Simulation summary

Within GGA-PBEsol, Au$_{3}$Na$_{2}$KAs$_{2}$ (R$\bar{3}$m) is found to have a cell volume (hexagonal axes, 24 atoms) of 561.6 Å³.
Within HSE, Pt$_{3}$Ti$_{2}$Mg (P4/mmm) is found to have a conventional cell volume (6 atoms) of 91.88 Å³.
NiP$_{2}$O$_{7}$ (P$\bar{1}$) was studied in r2SCAN+U, where its unit cell volume equals 224.0 Å³ and its number of atoms in the cell equals 20.
CaB6 (Pm-3m) was studied in HSE, where its cell volume (Z = 1) equals 70.70 Å³ and its volume per atom equals 10.10 Å³.
KCu4AsS4 (P21) was studied in RPBE (remark: it relaxed far from the starting structure), where its unit-cell volume (20 atoms) equals 445.6 Å³ and its volume per atom equals 22.28 Å³.
Rh2CoAl3 (P-3m1) was studied in GGA-PBEsol, where its volume of the conventional unit cell equals 75.42 Å³ and its number of formula units Z equals 1.
Within HSE, OsNb$_{11}$ (Immm) is found to have a unit-cell volume (Z = 2) of 416.9 Å³ and a volume per atom of 17.37 Å³.
Within r²SCAN, BiSn$_{3}$Sc$_{2}$ (I4$_{1}$/amd) is found to have a cell volume V of 592.6 Å³ and a number of formula units Z of 4.
In$_{3}$AlAs$_{4}$ (P$\bar{4}$3m) was studied in GGA-PBEsol, where its conventional cell volume equals 213.1 Å³ and its number of atoms in the cell equals 8.
SnInNi$_{2}$ (Fm$\bar{3}$m) was studied in optB88-vdW, where its conventional cell volume (16 atoms) equals 257.1 Å³ and its volume per atom equals 16.07 Å³.
Ta2Ru4ZnSn (I41/amd) was studied in HSE, where its cell volume V equals 481.6 Å³, its number of atoms in the cell equals 32 and its volume per atom equals 15.05 Å³.
L12 PtPd$_{3}$ was studied in r²SCAN, where its unit-cell volume equals 60.05 Å³ and its number of atoms in the cell equals 4.
Within GGA-PBEsol, In3Ga3P5As (P3m1) is found to have a unit-cell volume of 277.7 Å³ and a number of formula units Z of 1.
iron gallium fluoride (FeGaF₆) (R-3) was studied in r²SCAN, where its unit cell volume (hexagonal axes) equals 289.4 Å³ and its number of atoms in the cell equals 24.
Within r²SCAN, AgTeF$_{6}$ (Fm$\bar{3}$m) is found to have a unit cell volume (32 atoms) of 630.2 Å³ and a volume per atom of 19.69 Å³.
Within r²SCAN, NiPtMo$_{2}$ (Pmmm) is found to have a unit-cell volume of 56.47 Å³, a number of atoms in the cell of 4 and a volume per atom of 14.12 Å³.
Within r2SCAN+rVV10, PaCs$_{2}$I$_{6}$ (Fm$\bar{3}$m) is found to have a volume of the unit cell (Z = 4) of 1674 Å³.
Na2BiH (I4mm) was studied in DFT-LDA, where its unit cell volume equals 202.1 Å³, its number of atoms in the cell equals 8 and its volume per atom equals 25.26 Å³.
Within r²SCAN, Al$_{2}$TlRbO$_{4}$ (R3) is found to have a unit cell volume (hexagonal axes) of 365.0 Å³ and a number of formula units Z of 3.
Within GGA-PBE, Ta2WN3 (P-62m) is found to have a volume of the conventional unit cell (Z = 1) of 67.33 Å³.
Nb$_{3}$SeS$_{3}$ (P2$_{1}$/m) was studied in r²SCAN, where its unit cell volume (Z = 2) equals 279.2 Å³.
Ca6SeTeS4 (C2) was studied in GGA-PBEsol, where its cell volume V equals 584.5 Å³ and its number of formula units Z equals 2.
SnHfO$_{4}$ (P$\bar{4}$m2) was studied in MACE-MPA-0 (machine-learned potential), where its unit cell volume (Z = 1) equals 69.04 Å³.
Within GGA-PBEsol, SnS$_{2}$ (I$\bar{4}$2d) is found to have a unit cell volume (12 atoms) of 329.8 Å³.